We ran r2SCAN on Sc on Zr's site in Zr2ON2 (C2/m) and found that its full width at half-maximum (FWHM) of the defect-related PL band at 300 K is 0.47 eV and its defect electron-phonon coupling strength (Huang-Rhys S) is 9.1.